Simulation summary

Task: estimate the DFT (r2SCAN) result for AgZn3InS5 [P1].
Answer: formation energy -0.82 eV/atom

Task: estimate the DFT (r2SCAN) result for Y3HfN4 [Cmmm].
Answer: formation energy -1.98 eV/atom